{"compound": "Y₂WMnSi₂C", "space_group": "Cm", "method": "r2SCAN meta-GGA", "E_f [eV/atom]": -0.6}
{"compound": "Cu₅S₂Cl₃", "space_group": "P3m1", "method": "r2SCAN meta-GGA", "bulk modulus B [GPa]": 33}
{"compound": "CoP₃ (cobalt triphosphide)", "space_group": "Im3̄", "method": "r2SCAN meta-GGA", "√⟨u²⟩ per Cartesian component for Co at 0 K [Å]": 0.033, "√⟨u²⟩ per Cartesian component for P at 0 K [Å]": 0.042}
{"compound": "K₂Na(NH₂)₃", "space_group": "P4₂/m", "method": "r2SCAN meta-GGA", "bulk modulus B [GPa]": 18}
{"compound": "hexagonal Mn₃Ge", "system": "ε_[0001] = -0.75%, uniaxial", "method": "MACE-MPA-0 (machine-learned potential)", "atomic volume [Å^3/atom]": 12}
{"compound": "cubic tantalum nitride (100) deposited on rock-salt lithium fluoride (100)", "method": "r2SCAN+rVV10", "remark": "this method failed a lab check: work of separation", "interface separation energy [J m⁻²]": 0.473}
{"compound": "RbK₃Tl₄Cl₈", "space_group": "R3̄m", "method": "r2SCAN+rVV10", "convex hull distance ΔE_hull [meV atom⁻¹]": 24, "energy of cohesion [eV/atom]": 3.20, "theoretical density [g/cm³]": 4.24, "ΔEf with SOC [eV/atom]": -1.682}
{"compound": "strontianite (SrCO3)", "space_group": "Pnma", "system": "O vacancy, site 8d at 0.09 0.03 0.82", "method": "HSE06 hybrid DFT", "(2+/+) thermodynamic transition level above the valence band edge [eV]": 1.66, "(2+/+) thermodynamic transition level below the conduction band edge [eV]": 4.78, "(+/0) thermodynamic transition level above the valence band edge [eV]": 2.52, "(+/0) thermodynamic transition level below the conduction band edge [eV]": 3.92, "(0/-) thermodynamic transition level above the valence band edge [eV]": 5.65, "(0/-) thermodynamic transition level below the conduction band edge [eV]": 0.79}
{"compound": "La₂GeTe", "space_group": "R3m", "method": "r2SCAN+rVV10 shifted to the HSE06 gap", "zero-frequency electronic refractive index": 4.73, "clamped-ion dielectric permittivity ε(∞)": 22.4, "n at 589 nm": 3.47, "long-wavelength birefringence": 0.691, "589 nm birefringence": 0.166, "E_onset (direct absorption, α = 1/μm) [eV]": 0.26}
{"compound": "Ti₄GePN₂", "space_group": "P6̄m2", "method": "r2SCAN meta-GGA", "Fermi-level DOS projected onto Ti 3d orbitals (per eV per Ti atom)": 0.61, "Fermi-level DOS projected onto Ge 4s orbitals (per eV per Ge atom)": 0.025, "Fermi-level DOS projected onto Ge 4p orbitals (per eV per Ge atom)": 0.24, "Fermi-level DOS projected onto P 3p orbitals (per eV per P atom)": 0.065, "Fermi-level DOS projected onto N 2p orbitals (per eV per N atom)": 0.048}
{"compound": "Bi₂Sn₂S₅", "space_group": "P3̄m1", "method": "r2SCAN+rVV10", "bulk modulus divided by modulus of rigidity": 1.71, "speed of longitudinal sound waves [km s⁻¹]": 3.52, "transverse sound velocity [km s⁻¹]": 2.02, "average speed of sound [km s⁻¹]": 2.24, "Debye characteristic temperature [K]": 227, "κL,min [W m⁻¹ K⁻¹]": 0.49}
{"compound": "Ga₃AlN₂As₂", "space_group": "P3m1", "system": "Si(As) defect (next to 1 Al and 3 Ga), 1-in-8 replacement", "method": "PBEsol+D3(BJ)", "remark": "doubtful: it includes the strain energy of another functional's geometry", "substitutional energy [eV]": 0.8}
{"compound": "Y₆AsP₂Se₃", "space_group": "C2/m", "method": "r2SCAN meta-GGA", "plasma frequency [eV]": 3.94, "rms Fermi velocity ⟨v_F²⟩^(1/2) [×10⁵ m/s]": 6.54, "interconnect figure of merit ρλ [×10⁻¹⁶ Ω m²]": 21.8, "smallest intraband plasma frequency [eV]": 3.35, "largest intraband plasma frequency [eV]": 4.23, "product of bulk resistivity and mean free path (ρ0λ) along the optimal axis [×10⁻¹⁶ Ω m²]": 19.4}
{"compound": "CeTi₂O₆", "space_group": "C2/c", "system": "holes", "method": "r2SCAN + spin-orbit coupling", "maximum PF/τ at 300 K [×10¹⁰ W/(m K² s)]": 14, "maximum PF/τ at 600 K [×10¹⁰ W/(m K² s)]": 24, "maximum PF/τ at 900 K [×10¹⁰ W/(m K² s)]": 26}
{"compound": "UFe₃B₂", "space_group": "P6/mmm", "method": "r2SCAN meta-GGA", "remark": "metallic, and in good metals electrons carry most of the heat", "bulk modulus divided by modulus of rigidity": 2.09, "speed of longitudinal sound waves [km s⁻¹]": 5.42, "transverse sound velocity [km s⁻¹]": 2.93, "average speed of sound [km s⁻¹]": 3.27, "Debye characteristic temperature [K]": 439, "κL,min [W m⁻¹ K⁻¹]": 1.3}
{"compound": "La₂Ir₂Cu", "space_group": "Immm", "method": "r2SCAN meta-GGA", "temperature coefficient of resistance (TCR) at 300 K [% per K]": 0.34, "ρ(77 K) [micro-ohm cm]": 9.5, "8 nm wire resistivity at 300 K along the best of three axes [micro-ohm cm]": 40, "current-weighted carrier mean free path ℓ (300 K) [nm]": 4.2, "Drude relaxation time at 300 K [fs]": 7.0, "electron thermal conductivity ke at 300 K (WF law) [W m⁻¹ K⁻¹]": 17}